Simulation summary

HISS run on monoclinic Al3CoW4 (Cm), same cell size and shape as Ti4CoAl3 finished: calculated band gap = 0.00 eV